Calculated properties

When chalcopyrite As2BeSn is calculated with r2SCAN shifted to the HSE06 gap, the n∞ is 3.31, the electronic dielectric constant is 10.9, the 589 nm refractive index is 3.98, the zero-frequency electronic birefringence Δn(0) is 0.152, the birefringence value (Δn) at λ = 589 nm is 0.215 and the optical absorption edge at 1 μm⁻¹ (direct transitions only) is 1.77 eV.